DFT results

* tetragonal K₂SrP₄O₁₂ (space group #82), thulium incorporated on the strontium sublattice: HSE06 (remark: further charges may be stable; 4f levels left out) (+1/0) level relative to the valence band maximum 6.94 eV, (+1/0) level's depth below the conduction band minimum 0.70 eV